First-principles data

At the PET-OMAD-S+D3(BJ) (machine-learned potential) level, BeZnCd2Se4 (P-42m) shows a cell volume of 181.8 Å³, a number of formula units Z of 1 and a volume per atom of 22.73 Å³. At the PET-OMat-S (machine-learned potential) level, RhGe (Pnma) shows a unit cell volume (8 atoms) of 124.2 Å³. At the DFT (r2SCAN) level, Ba2O6TaTl (#87) shows a cell volume (20 atoms) of 299.0 Å³ and a volume per atom of 14.95 Å³. At the HISS level, ordered In0.25Ga0.5Al0.25Sb0.75As0.25 (#1) shows a unit cell volume (8 atoms) of 226.0 Å³. At the DFT-PBEsol level, CaPd2Si2Sn4Sr (#5) shows a cell volume V of 457.5 Å³ and a number of formula units Z of 2. At the DFT (LDA) level, Ba2N2Zn (#139) shows a unit cell volume (10 atoms) of 211.9 Å³. At the DFT-PBE level, AgCu2Sn2 (#156) shows a conventional cell volume (Z = 1) of 97.44 Å³. At the OFR2 level, PdPt4 (#12) shows a conventional cell volume (Z = 2) of 150.0 Å³.